Simulation summary

With r²SCAN + SOC, we obtain for mobile electrons in Nb$_8$SrO$_{14}$ (space group Pbam) (remark: The undoped crystal's own electrons and holes change the coefficient by 10 μV/K or more up to 10¹⁹ per cm³ at 600 K and up to 10²⁰ at 900 K, and the second set's often at heavier doping and lower temperature too. Those values hang on the gap, and on giving electrons and holes the same relaxation time. r2SCAN usually makes a gap too narrow. HSE06 gives these bands a gap of 0.92 eV) a highest power factor over relaxation time (300 K) of 8.6 ×10¹⁰ W/(m K² s), a highest power factor over relaxation time (600 K) of 18 ×10¹⁰ W/(m K² s) and a highest power factor over relaxation time (900 K) of 24 ×10¹⁰ W/(m K² s).
Calculations on SnSrS$_3$ (space group Pm$\bar{3}$m) (pressure: 12 GPa) with vdW-DF-cx yield a Poisson's ratio (Hill average) of 0.330, a longitudinal speed of sound in a polycrystal of 6.039 km/s, a transverse speed of sound in a polycrystal of 3.044 km/s and an elastic Debye temperature of 361.4 K.